Calculated properties

HfRhAuZn (I-4m2) by r²SCAN -> ρ × λ (worst axis) 75.4 ×10⁻¹⁶ Ω m²
La₃Mg₂Pd₄ (C2/m) by r²SCAN -> ρ × λ (worst axis) 27.9 ×10⁻¹⁶ Ω m²
S₃TeY₄ (P6₃/mmc) by r²SCAN -> ρ × λ (worst axis) 80.3 ×10⁻¹⁶ Ω m²
CuHfNiZr (Amm2) by r²SCAN -> ρ × λ (worst axis) 18.4 ×10⁻¹⁶ Ω m², transport spin polarization Pt -4 %
YScAs2 (P4/mmm) by r²SCAN -> ρ × λ (worst axis) 88.6 ×10⁻¹⁶ Ω m²
Cu₂In₂Pd₂TiZr (P-4m2) by r²SCAN -> ρ × λ (worst axis) 19.4 ×10⁻¹⁶ Ω m²
AlGa₁₂In₃ (P4/mmm) by r²SCAN -> ρ × λ (worst axis) 17.0 ×10⁻¹⁶ Ω m²
B₄Fe₂Mo (Immm) by r²SCAN -> ρ × λ (worst axis) 22.8 ×10⁻¹⁶ Ω m²
Mg₃Pd₄Y₂ (P-3m1) by r²SCAN -> ρ × λ (worst axis) 14.7 ×10⁻¹⁶ Ω m²
MgPd₁₄Sb (P4/mmm) by r²SCAN -> ρ × λ (worst axis) 12.2 ×10⁻¹⁶ Ω m²
orthorhombic tantalum nickel selenide by r2SCAN+rVV10 -> ρ × λ (worst axis) 633 ×10⁻¹⁶ Ω m²
YPtSn2 (P4/nmm) by r²SCAN -> ρ × λ (worst axis) 393 ×10⁻¹⁶ Ω m²
Ga₂Zr₃ (P4/mbm) by r²SCAN -> ρ × λ (worst axis) 31.6 ×10⁻¹⁶ Ω m²
AgBa₂Zn₃ (Fmmm) by r²SCAN -> ρ × λ (worst axis) 19.2 ×10⁻¹⁶ Ω m²
Ba₂CuPtZn₆ (R-3m) by r²SCAN -> ρ × λ (worst axis) 24.2 ×10⁻¹⁶ Ω m²
GaN₂Zr₄ (Cmcm) by r²SCAN -> ρ × λ (worst axis) 40.6 ×10⁻¹⁶ Ω m²
La4Sn5Ge2 (P2/m) by r²SCAN -> ρ × λ (worst axis) 38.6 ×10⁻¹⁶ Ω m²